V2NiPd5 (space group I4/mmm) by PBEsol+DMFT -> electronic heat capacity coefficient γ 144.16 mJ/(mol K²)
CrRh5 (space group Cmmm) by PBEsol+DMFT -> electronic heat capacity coefficient γ 25.146 mJ/(mol K²)
MnAl5Cd (space group Ama2) by PBEsol+DMFT -> electronic heat capacity coefficient γ 11.228 mJ/(mol K²)
γ′-Ni4N by PBEsol+DMFT -> electronic heat capacity coefficient γ 27.885 mJ/(mol K²)